DFT results

According to r2SCAN, TiNb5Sn2 (space group P-4m2) has a unit cell volume (Z = 1) of 148.4 Å³ and a volume per atom of 18.55 Å³.
According to rSCAN, Mn3Rh (space group Pm-3m) (remark: doubtful: a missing or small moment may come from starting with too little spin, or none) has a unit cell volume (4 atoms) of 45.09 Å³.